Simulation summary

1. Rb2PbNpBr8 [P2/m, no. 10]: r2SCAN+U heat of formation -1.59 eV/atom
2. Zn5CdTe6 [P31m, no. 157]: PET-OMAD-S (machine-learned potential) heat of formation -0.39 eV/atom